DFT results

According to PBE, monoclinic NiP2 has a cell volume of 178.8 Å³ and a number of formula units Z of 4.
At the HISS level, MgLa4Sr [P4/mmm, No. 123] shows a cell volume of 239.3 Å³, a number of atoms in the cell of 6 and a volume per atom of 39.88 Å³.
At the PBEsol level, AgCu3Cs4 [Pmm2, No. 25] shows a cell volume of 297.8 Å³, a number of atoms in the cell of 8 and a volume per atom of 37.22 Å³.
At the r2SCAN level, MgSrBa2Se4 [P2/m, No. 10] shows a cell volume (Z = 1) of 247.8 Å³.
According to PET-MAD-S 1.6 (machine-learned potential), AlCa3N3 [P4/mmm, No. 123] has a cell volume (7 atoms) of 113.1 Å³ and a volume per atom of 16.15 Å³.
At the EAM (force field) level, FePt2Ni [P4/mmm] shows a cell volume (4 atoms) of 50.90 Å³.
According to r2SCAN, Sn2NiNb4Si [I4/mcm, No. 140] has a cell volume of 548.8 Å³ and a number of atoms in the cell of 32.
At the PBEsol level, ordered ZnSe0.5Te0.5 [P-4m2, No. 115] shows a cell volume of 100.3 Å³ and a number of atoms in the cell of 4.
According to r2SCAN, Co2RbAs2 [I4/mmm, No. 139] has a cell volume of 202.1 Å³, a number of atoms in the cell of 10 and a volume per atom of 20.21 Å³.
At the r2SCAN level, ZnAu2Ca8 [Cm, No. 8] shows a cell volume (22 atoms) of 715.4 Å³.
According to LDA, Si2CGe [Pmn21] has a cell volume (Z = 2) of 116.0 Å³.
At the PBE level, MnRb2Te2 [Ibam, No. 72] shows a cell volume (20 atoms) of 818.3 Å³.